First-principles data

Cd4MgSeTe4 [R3m] by DFT (PBEsol) → unit cell volume (hexagonal axes) 982.3 Å³, number of formula units Z 3, volume per atom 32.74 Å³